Simulation summary

## Ag2GeSbTe4 [P2/m]
r²SCAN+rVV10 results
E above hull: 18 meV per atom
E_coh: 2.98 eV per atom
density of states at the Fermi level: 0.27 per eV per atom
unrenormalized Sommerfeld coefficient γ_0: 5.04 mJ/(mol K²)
D_calc: 7.26 g cm⁻³
SOC-corrected formation energy: -0.072 eV per atom